1. orthorhombic InAl3AsSb3 in Amm2, gallium substitutional on aluminum (next to 1 As and 3 Sb), 1 out of 12: r2SCAN lattice constant a 4.359 Å, lattice constant b 8.678 Å, lattice constant c 12.30 Å, mean distance from the doped site to its 4 nearest neighbours 2.625 Å, change in volume per atom -0.079 %
2. rhombohedral Zn2In2S5 in R3m: RPBE lattice constant a 3.965 Å, lattice constant c 47.715 Å [measured: a = 3.85, c = 46.27 Å (IIIa, 300 K)]
3. tetragonal Ba2AuAg3Ge4 in P-4m2, P = 3 GPa: r2SCAN lattice constant a 4.554 Å, lattice constant c 10.66 Å, density 8.158 g/cm³, mean distance to the nearest neighbour 2.803 Å, shortest distance from Au to its first shell of neighbours 2.646 Å, longest distance from Au to its first shell of neighbours 2.646 Å
4. cubic Ta3NbFe4Co4Ga4 in P-43m, P = 4 GPa: PBEsol lattice constant a 5.828 Å, density 11.52 g/cm³, mean distance to the nearest neighbour 2.522 Å, shortest distance from Ta to its first shell of neighbours 2.522 Å, longest distance from Ta to its first shell of neighbours 2.524 Å, change in volume -1.639 %
5. tetragonal ordered BaIn3.5Al0.5 in P-4m2: r2SCAN lattice constant a 4.925 Å, lattice constant c 12.12 Å
6. tetragonal RuPtCoAl3 in P4mm, -3% equibiaxial strain in (001): PBEsol lattice constant a 2.898 Å, lattice constant c 8.930 Å, density 9.657 g/cm³, mean distance to the nearest neighbour 2.492 Å, shortest distance from Co to its first shell of neighbours 2.427 Å, longest distance from Co to its first shell of neighbours 2.924 Å
7. rhombohedral CsLaIn2I6 in R3: r2SCAN lattice constant a 8.778 Å, lattice constant c 23.20 Å, density 4.063 g/cm³, mean distance to the nearest neighbour 3.299 Å, shortest distance from I to its first shell of neighbours 3.169 Å, longest distance from I to its first shell of neighbours 3.814 Å
8. tetragonal LaAu2Li2 in I4/mmm, +1.6% equibiaxial strain in (001): r2SCAN lattice constant a 4.077 Å, lattice constant c 12.95 Å, density 8.434 g/cm³, mean distance to the nearest neighbour 2.819 Å, shortest distance from Li to its first shell of neighbours 2.718 Å, longest distance from Li to its first shell of neighbours 2.883 Å
9. SnPbGe2Te6 in P312, -1% biaxial strain in the (0001) plane: r2SCAN+rVV10 lattice constant a 7.159 Å, lattice constant c 7.396 Å, density 6.256 g/cm³, mean distance to the nearest neighbour 2.653 Å, shortest distance from Te to its first shell of neighbours 2.576 Å, longest distance from Te to its first shell of neighbours 2.576 Å
10. rhombohedral Sc2In2GaN5 in R-3m: HSE06 lattice constant a 3.197 Å, lattice constant c 38.51 Å
11. orthorhombic InAlPAs in Pmm2, -3.6% equibiaxial strain in (010): r2SCAN lattice constant a 3.924 Å, lattice constant b 4.207 Å, lattice constant c 5.583 Å, density 4.463 g/cm³, mean distance to the nearest neighbour 2.416 Å, shortest distance from In to its first shell of neighbours 2.530 Å
12. tetragonal Ag5Cu2 in I4/mmm, magnesium substitutional on silver (site 3 of 3), 1 out of 25: r2SCAN (remark: doubtful: the k-mesh, or the interpolation on it, may be too coarse) lattice constant a 2.898 Å, lattice constant c 26.07 Å
13. monoclinic HfZr2TiN2 in Pm: r2SCAN lattice constant a 5.276 Å, lattice constant b 3.222 Å, lattice constant c 5.286 Å, density 8.076 g/cm³, mean distance to the nearest neighbour 2.176 Å, β of the conventional cell 91.84 °
14. orthorhombic Y6Ir3CoNi2Zn3 in Imm2, under uniaxial strain of -1.5% in the [001] direction: r2SCAN lattice constant a 8.277 Å, lattice constant b 12.56 Å, lattice constant c 5.502 Å, density 8.606 g/cm³, mean distance to the nearest neighbour 2.623 Å, shortest distance from Y to its first shell of neighbours 2.822 Å
15. monoclinic Sc2NbVO7 in Cm: r2SCAN lattice constant a 6.398 Å, lattice constant b 8.923 Å, lattice constant c 5.274 Å, density 3.873 g/cm³, mean distance to the nearest neighbour 1.904 Å, β of the conventional cell 100.0 °
16. monoclinic Pd5Ag in C2/m, +2% equibiaxial strain in (001): r2SCAN lattice constant a 4.931 Å, lattice constant b 8.507 Å, lattice constant c 4.776 Å, density 11.35 g/cm³, mean distance to the nearest neighbour 2.759 Å, shortest distance from Pd to its first shell of neighbours 2.758 Å